Calculated properties

Q: What does r2SCAN give for cubic LuNi4Cd(111) surface (space group F-43m, #216) (a half layer of Cd termination above Ni and, on the other side, a half layer of Cd termination above 3 Ni)?
A: The mean surface energy γ is 1.96 J/m² and the mean tensile surface stress τ (in-plane average) is 1.7 N/m.

Task: estimate the LDA result for tetragonal Rb2SrIn (space group P4/mmm, #123) (remark: doubtful).
Answer: density of states within about 0.2 eV of the Fermi energy 1.290 states/eV per atom and mean Fermi velocity ⟨vF⟩ 2.502 10⁵ m/s

Task: estimate the r2SCAN+rVV10 result for monoclinic Rb3NpPu2S6 (space group C2/m, #12).
Answer: effective density of states at the valence band edge at 300 K 6.2e+19 cm^-3, splitting between the top valence band and the next same-spin band 0.08 eV and energy distance to the opposite-spin VBM 2.01 eV

Task: estimate the r2SCAN result for trigonal MgAs2O6 (space group P-31m, #162).
Answer: electron Fröhlich parameter αe 1.55, electron polaron binding energy Ep 130 meV, m*_pol (electron) 0.53 m_e and average energy of the polar longitudinal-optic modes 82 meV

Task: estimate the r2SCAN result for ScCr2AlO6 (space group R3).
Answer: bulk modulus 228 GPa

Q: What does r2SCAN+rVV10 give for orthorhombic La6GeSb2 (space group Amm2, #38)?
A: The C44 is 27.9 GPa, the C55 is 32.1 GPa and the C66 is 31.9 GPa.

Task: estimate the PET-OMAD-S (machine-learned potential) result for orthorhombic Ca2LaRh (space group Cmcm, #63).
Answer: cell volume per atom 30.4 Å^3/atom

Task: estimate the r2SCAN result for TaMn2FeC (space group P4/mmm).
Answer: paramagnetic Curie temperature θp -330 K

Q: What does r2SCAN give for Hf3N4 (space group R-3m)?
A: The electron Fröhlich parameter αe is 1.21, the electron polaron binding energy Ep is 83 meV, the m*_pol (electron) is 0.80 m_e, the Fröhlich coupling constant α for holes is 0.920, the hole-polaron binding energy Eb is 63 meV and the hole-polaron mass m_pol is 0.50 m_e.

Task: estimate the a dielectric-dependent hybrid with spin–orbit coupling result for the junction between BaxSr1−xTiO3 (x = 0.5) and PbZrxHf1−xO3 (x = 0.25), coherently strained to (001)-oriented PrScO3.
Answer: barrier height for holes going from Ba0.5Sr0.5TiO3 to PbZr0.25Hf0.75O3 -0.397 eV, computed energy gap of Ba0.5Sr0.5TiO3 3.161 eV and computed energy gap of PbZr0.25Hf0.75O3 2.941 eV

Task: estimate the r2SCAN result for triclinic CuGa2SeS3 (space group P1, #1).
Answer: rigidity modulus 16.6 GPa, E 43.7 GPa, Poisson's ratio ν 0.32, ρ 4.23 g/cm3, bulk modulus 36.0 GPa and universal anisotropy factor AU 3.2

Q: What does r2SCAN give for Sr3Ir4Ga4 (space group I-43m)?
A: The superconducting transition temperature for μ* = 0.10 is 0.19 K and the superconducting transition temperature for μ* = 0.16 is 0.00 K.

Task: estimate the r2SCAN result for MgZn2S3 (space group Cmc21) (at 600 K).
Answer: cutoff frequency for 50% of the phonon heat transport 45 1/cm and cutoff frequency for 90% of the phonon heat transport 105 1/cm

Task: estimate the r2SCAN result for tetragonal YRuBN (space group P4/nmm, #129).
Answer: B–N nearest-neighbor distance 1.48 angstrom, Ru–B nearest-neighbor distance 2.23 angstrom and Y–N nearest-neighbor distance 2.32 angstrom

Task: estimate the r2SCAN result for spinel MgGa2O4(100) surface (a half layer of Mg termination above 2 O).
Answer: mean surface energy γ 1.28 J/m², occupied surface-state energy referenced to the valence band top 0.35 eV, energy separation of unfilled surface states below the conduction-band bottom 0.29 eV and mean tensile surface stress τ (in-plane average) 2.0 N/m

Task: estimate the r2SCAN+rVV10 result for rhombohedral K5AtCl4 (space group R-3m, #166).
Answer: effective mass of electrons 0.41 m_e

Q: What does r2SCAN+rVV10 give for monoclinic Ag2HgSnTe3S (space group Cm, #8) (T = 300 K)?
A: The heat-carrier mean free path (median) is 20 nm, the thermal-conductivity-weighted median phonon group velocity is 1.3 km/s and the median lifetime of heat-carrying phonons is 15 ps.

Task: estimate the r2SCAN+U+rVV10 result for Cs2TlCrBr6 (space group Fm-3m).
Answer: electron density-of-states effective mass 13 m_e, CB effective density of states at 300 K 1.1e+21 cm^-3, energy distance to the next-lowest conduction band with the same spin orientation 0.00 eV, hole effective mass 0.57 m_e, DOS effective mass m*_DOS (holes) 1.3 m_e and effective density of states at the valence band edge at 300 K 3.7e+19 cm^-3

Q: What does r2SCAN give for rhombohedral NaTlBa2Br6 (space group R3, #146)?
A: The effective mass of electrons is 1.14 m_e.

Q: What does r2SCAN+U give for orthorhombic CsVOF3 (space group Pbam, #55)?
A: The rigidity modulus is 17.9 GPa, the E is 45.5 GPa, the Poisson's ratio ν is 0.27, the ρ is 4.13 g/cm3, the bulk modulus is 29.6 GPa and the universal anisotropy factor AU is 1.7.

Q: What does r2SCAN give for tetragonal FeIrPd (space group P4/nmm, #129)?
A: The rigidity modulus is 95.8 GPa, the E is 251 GPa, the Poisson's ratio ν is 0.31, the ρ is 14.1 g/cm3, the bulk modulus is 220 GPa and the universal anisotropy factor AU is 0.67.

Task: estimate the r2SCAN+rVV10 result for monoclinic C11H18BNO5 (space group P21, #4).
Answer: energy above the convex hull 129 meV/atom, atomization energy per atom 4.71 eV per atom and ρ 1.40 g/cm3

Task: estimate the r2SCAN+rVV10 result for 1L-ZrS3 contacted by NbC(100).
Answer: work of separation without relaxation 0.685 J/m², interface distance d 3.007 angstrom, contact work function 3.723 eV and ΔE_vac on adding the sheet 0.968 eV

Task: estimate the r2SCAN+U result for orthorhombic ZnCrVO4 (space group Imma, #74) (remark: In frozen waves, with the same functional and other k-points, the mode nearest to the one at 1098i cm⁻¹ lies at 881i, so that frequency is doubtful).
Answer: percent change in lattice parameter a per 1% change in volume 0.31, percent change in lattice parameter b per 1% change in volume 0.34 and per cent change in c-axis length for a unit-cell volume change of 1 per cent 0.35

Q: What does r2SCAN give for the (100) surface of VTaC2 (space group C2/m) (19.4 Å film)?
A: The surface formation energy is 1.49 J/m².

Task: estimate the r2SCAN+U result for trigonal ZnMnAsO6 (space group P-31c, #163) (T = 300 K).
Answer: 50% thermal conductivity accumulation frequency at 100 nm grain size 97 1/cm and 90% thermal conductivity accumulation frequency at 100 nm grain size 275 1/cm

Q: What does HSE06 give for tetragonal Hf2MoCd (space group P4/mmm, #123) (at the lattice parameters of Hf2MoIn)?
A: The density of states within about 0.2 eV of the Fermi energy is 0.473 states/eV per atom and the mean Fermi velocity ⟨vF⟩ is 5.170 10⁵ m/s.

Q: What does r2SCAN+U+rVV10 give for triclinic CsAg2MoBr8 (space group P-1, #2)?
A: The electric field gradient (EFG) Vzz at molybdenum nuclei is -1.46 ×10²¹ V/m², the Mo quadrupolar asymmetry parameter ηQ is 0.52, the unsigned quadrupole coupling constant (QCC) of Mo is 0.778 MHz and the highest Mo NQR frequency is 0.223 MHz.

Task: estimate the r2SCAN+rVV10 result for trigonal CaMg2BiAs (space group P3m1, #156) (T = 600 K).
Answer: 50% thermal conductivity accumulation frequency at 100 nm grain size 47 1/cm and 90% thermal conductivity accumulation frequency at 100 nm grain size 125 1/cm

Task: estimate the revTPSS result for monoclinic Rh7Sn3 (space group C2/m, #12).
Answer: density of states within about 0.2 eV of the Fermi energy 0.622 states/eV per atom

Q: What does r2SCAN give for cubic HfTiMnCo (space group F-43m, #216)?
A: The rigidity modulus is 85.9 GPa, the E is 221 GPa, the Poisson's ratio ν is 0.28, the ρ is 9.90 g/cm3, the bulk modulus is 171 GPa and the universal anisotropy factor AU is 0.27.

Task: estimate the r2SCAN+U result for rhombohedral AgV(SO4)2 (space group R-3, #148) (remark: without LO-TO splitting).
Answer: highest optical phonon frequency at Γ 1258 1/cm